Computed values

Crystal  Symmetry  System  Theory  Result
TlCdSbCl6  P312  (11-20) surface, 10.2 Å film  r2SCAN meta-GGA  surface ionisation energy 7.16 eV
molybdenum diphosphide  C2/m  -  DFT (PBEsol)  lowest optical phonon frequency at Γ (imaginary shown as negative) 186.1 1/cm; λe-ph 0.287; electron MFP at 300 K 7.642 nm
CuC3N3H4Cl  P-1  -  r²SCAN+rVV10 and r²SCAN  wavenumber ν̃ of the most intense IR line 1195 1/cm; maximum IR mode intensity 153 km/mol; total IR intensity 1015 km/mol; highest polar LO phonon frequency 3260 1/cm
Y6As2P3S  C2/m  -  r2SCAN meta-GGA  worst-axis resistivity scaling figure of merit ρ0 × λ 45.3 ×10⁻¹⁶ Ω m²